First-principles data

| compound | symmetry | method | result |
|---|---|---|---|
| InGaAlAs$_{3}$ | Imm2 | PET-OMAD-S (machine-learned potential) | unit cell volume (12 atoms) 294.4 Å³; volume per atom 24.53 Å³ |
| HfVW$_{2}$O$_{10}$ | Cm | PET-OMat-S (machine-learned potential) | unit cell volume 391.7 Å³; number of atoms in the cell 28 |